[DFT (r2SCAN)] δ-titanium hydride: unit cell volume (Z = 4) = 85.73 Å³
[r2SCAN+D3(BJ)] S2TeTi (Pmn21): unit cell volume = 168.4 Å³, number of atoms in the cell = 8
[EAM (force field)] B11 ZrAg (P4/nmm) (remark: doubtful: it relaxed to a cell whose proportions differ from the given one's by over 8%): unit cell volume = 81.40 Å³, number of atoms in the cell = 4, volume per atom = 20.35 Å³
[PET-OMat-S (machine-learned potential)] chromium titanium hafnium nitride CrTiHfN3 (I4mm): unit cell volume = 122.7 Å³, number of formula units Z = 2
[DFT (PBEsol)] PuCoC2 (Amm2): unit cell volume (8 atoms) = 93.69 Å³
[r2SCAN+U] rubidium cobalt oxide Rb3Co2O5 (Cmc21): unit cell volume (Z = 4) = 744.4 Å³
[r2SCAN+rVV10] Na2ScInI6 (R3): unit cell volume (hexagonal axes) = 1144 Å³, number of atoms in the cell = 30
[rev-vdW-DF2] rhombohedral antimony triiodide: unit cell volume (hexagonal axes) = 986.9 Å³, number of formula units Z = 6, volume per atom = 41.12 Å³